{"formula": "ScAl2CON", "sg": "R-3m", "case": "n-type carriers", "xc": "HSE06 with spin–orbit coupling", "Seebeck coefficient at 900 K (doping 1e+18 per cm³) [μV/K]": -610, "Seebeck coefficient at 900 K (doping 1e+19 per cm³) [μV/K]": -474, "Seebeck coefficient at 900 K (doping 1e+20 per cm³) [μV/K]": -278, "Seebeck coefficient at 900 K (doping 1e+21 per cm³) [μV/K]": -114}
{"formula": "ordered Mg0.5Hg0.5O", "sg": "R-3m", "case": "p-type carriers", "xc": "HSE06 with spin–orbit coupling", "Seebeck coefficient at 900 K (doping 1e+18 per cm³) [μV/K]": 828, "Seebeck coefficient at 900 K (doping 1e+19 per cm³) [μV/K]": 630, "Seebeck coefficient at 900 K (doping 1e+20 per cm³) [μV/K]": 432, "Seebeck coefficient at 900 K (doping 1e+21 per cm³) [μV/K]": 243}
{"formula": "Cu3VO4", "sg": "I-42m", "case": "holes", "xc": "HSE06 with spin–orbit coupling", "Seebeck coefficient at 900 K (doping 1e+18 per cm³) [μV/K]": 840, "Seebeck coefficient at 900 K (doping 1e+19 per cm³) [μV/K]": 642, "Seebeck coefficient at 900 K (doping 1e+20 per cm³) [μV/K]": 444, "Seebeck coefficient at 900 K (doping 1e+21 per cm³) [μV/K]": 248}
{"formula": "Tl2P2S6", "sg": "Immm", "case": "n-type carriers", "xc": "r²SCAN with spin–orbit coupling", "Seebeck coefficient at 900 K (doping 1e+18 per cm³) [μV/K]": -721, "Seebeck coefficient at 900 K (doping 1e+19 per cm³) [μV/K]": -523, "Seebeck coefficient at 900 K (doping 1e+20 per cm³) [μV/K]": -325, "Seebeck coefficient at 900 K (doping 1e+21 per cm³) [μV/K]": -130}
{"formula": "CsK2Ho(PO4)2", "sg": "P-3m1", "case": "n-type carriers", "xc": "r²SCAN with spin–orbit coupling", "Seebeck coefficient at 900 K (doping 1e+18 per cm³) [μV/K]": -560, "Seebeck coefficient at 900 K (doping 1e+19 per cm³) [μV/K]": -364, "Seebeck coefficient at 900 K (doping 1e+20 per cm³) [μV/K]": -187, "Seebeck coefficient at 900 K (doping 1e+21 per cm³) [μV/K]": -74}
{"formula": "La(H2PO2)3", "sg": "P-1", "case": "holes", "xc": "HSE06 with spin–orbit coupling", "Seebeck coefficient at 900 K (doping 1e+18 per cm³) [μV/K]": 728, "Seebeck coefficient at 900 K (doping 1e+19 per cm³) [μV/K]": 530, "Seebeck coefficient at 900 K (doping 1e+20 per cm³) [μV/K]": 331, "Seebeck coefficient at 900 K (doping 1e+21 per cm³) [μV/K]": 132}
{"formula": "Sr2P2Se6", "sg": "P2_1/c", "case": "p-type carriers", "xc": "HSE06 with spin–orbit coupling", "Seebeck coefficient at 900 K (doping 1e+18 per cm³) [μV/K]": 755, "Seebeck coefficient at 900 K (doping 1e+19 per cm³) [μV/K]": 557, "Seebeck coefficient at 900 K (doping 1e+20 per cm³) [μV/K]": 359, "Seebeck coefficient at 900 K (doping 1e+21 per cm³) [μV/K]": 163}
{"formula": "Sc2AlF9", "sg": "P-3m1", "case": "p-type carriers", "xc": "HSE06 with spin–orbit coupling", "Seebeck coefficient at 900 K (doping 1e+18 per cm³) [μV/K]": 889, "Seebeck coefficient at 900 K (doping 1e+19 per cm³) [μV/K]": 691, "Seebeck coefficient at 900 K (doping 1e+20 per cm³) [μV/K]": 492, "Seebeck coefficient at 900 K (doping 1e+21 per cm³) [μV/K]": 293}